Q: What does r²SCAN give for Ba2Cu6As3 (P-62m, hexagonal)?
A: The ρλ along the worst axis is 202 ×10⁻¹⁶ Ω m².